DFT results

TaCu2AgSe4 [#111], Se self-interstitial (Se_i)
functional: r²SCAN+rVV10 with HSE06 band edges
number of unpaired electrons in the +1 charge state: 1
number of unpaired electrons in the 0 charge state: 0.00
number of unpaired electrons in the -1 charge state: 1

RbICl [P1], on the lattice of KICl
functional: DFT-PBEsol
lowest zone-center optical phonon frequency (negative if imaginary): 11.59 cm^-1
relative permittivity ε_r (electronic contribution, averaged over directions): 3.885
static refractive index n(0) averaged over directions: 1.971

Sm2O2CN2 [#164]
functional: DFT (r2SCAN)
constant-volume specific heat (Cv, 298 K): 0.344 J g⁻¹ K⁻¹

YFr3F6 [#87]
functional: r²SCAN+D3(BJ)
relative permittivity ε_r (electronic contribution, averaged over directions): 2.280
static refractive index n(0) averaged over directions: 1.510
optical anisotropy Δn (n_e − n_o): 0.012

tetragonal yttrium oxide fluoride
functional: DFT (r2SCAN)
maximum polar-mode LO frequency ω_LO: 607 cm^-1

ordered CuBa0.5Sr0.25Ca0.25Bi [#12]
functional: DFT (r2SCAN)
mean bond length between the Cu site and its 7 nearest neighbours: 3.123 angstrom

orthorhombic BiVO4(010) with a bcc Nb(100) overlayer
functional: r²SCAN+rVV10
remark: this method failed a lab check: work of separation
work of separation (WoS): 2.73 J/m²

SnMnSe4 [#10]
functional: r²SCAN+rVV10
NN Mn–Se separation: 2.52 angstrom
NN Sn–Se separation: 2.68 angstrom

CaTlSBr [#160]
functional: r²SCAN+rVV10
energy above the hull (EAH): 61 meV/atom
E_coh: 3.94 eV atom⁻¹
calculated density: 5.11 g/cm^3
formation energy E_f calculated with spin–orbit coupling (SOC): -1.623 eV atom⁻¹

orthorhombic bismuth triselenide [#62]
functional: an optimally tuned hybrid with spin-orbit coupling
theoretical bandgap: 0.94 eV
experiment: Bi2Se3 (tetradymite, R-3m): band gap = 0.27 eV (298 K)

Cu3CaRb2F12 [#12]
functional: hybrid DFT (HSE06)
theoretical bandgap: 0.00 eV

IrY3 [#62]
functional: DFT (r2SCAN)
spectral width of the hyperbolic regime: 0.00 eV
interband ε_2 averaged over 800–2500 nm: 34

cubic Laves phase lanthanum dialuminide [#227]
functional: DFT (r2SCAN)
calculated density: 4.76 g/cm^3
energy relative to competing phases: -66 meV/atom
E_coh: 4.25 eV atom⁻¹
density of states at the Fermi level: 0.62 per eV per atom
experiment: density = 4.74 g/cm³ (X-ray density)

Hf3NiRh2InAl2 [Amm2]
functional: DFT (r2SCAN)
imaginary part of the interband dielectric function at 0.5 eV: 24
imaginary part of the interband dielectric function at 0.75 eV: 20
imaginary part of the interband dielectric function at 1 eV: 18
imaginary part of the interband dielectric function at 1.25 eV: 40
imaginary part of the interband dielectric function at 1.5 eV: 30
imaginary part of the interband dielectric function at 2 eV: 21

CuFeTi2 [#123]
functional: r²SCAN-L
N(E) within ~0.2 eV of E_F: 0.963 states/eV per atom
mean magnitude of the group velocity on the Fermi surface: 2.398 10⁵ m/s

PdCoSr [#62]
functional: DFT (r2SCAN)
formation energy: -0.05 eV atom⁻¹

TaCu2RbTe4 [#40]
functional: HSE06 + spin-orbit coupling
undoped Seebeck coefficient at 900 K in the density-of-states scattering model: 776 μV/K

Al3AcSrO7 [#35]
functional: DFT (r2SCAN)
m*_h,b: 3.3 m_0
hole effective mass along the c axis: 5.1 m_0
hole effective mass along [100]: 25 m_0

AlGaTa2O8 [Cm]
functional: DFT-PBEsol
atomic volume: 12.1 A^3/atom

InEuF6 [#225]
functional: DFT (r2SCAN)
formation energy: -3.33 eV atom⁻¹

Ba2Pd3P3 [Immm]
functional: DFT (r2SCAN)
remark: metallic, and in good metals electrons carry most of the heat
B/G: 2.19
v_l: 4.54 km s⁻¹
speed of sound (transverse waves): 2.42 km s⁻¹
average sound velocity: 2.70 km s⁻¹
Θ_D: 293 K
glass limit of κ_lat: 0.69 W/(m K)

Mg3Ca5 [#123]
functional: DFT (r2SCAN)
⟨V_Bader⟩(Ca): 21.2 Å3
⟨V_Bader⟩(Mg): 56.4 Å3

a-(ZnO)0.742(In2O3)0.258
functional: r²SCAN+rVV10
remark: a learned potential made the glass
Cahill-Pohl minimum thermal conductivity at room temperature: 0.90 W/(m K)
Cahill–Pohl κ_min(T → ∞): 1.0 W/(m K)
longitudinal sound speed c_L: 5.06 km s⁻¹
transverse sound speed c_T: 2.45 km s⁻¹

NaTiP2O7 [P21/c]
functional: r²SCAN+U
magnetisation μ_0M: 0.085 T